- ordered Sn0.2Ge0.8 [Imma]: DFT (PBEsol) cell volume per atom 25.1 Å3/atom
- Mg2Y2LuIn [P-3m1], -1.5% biaxial strain in the (0001) plane: PET-OMAD-S (machine-learned potential) cell volume per atom 24.8 Å3/atom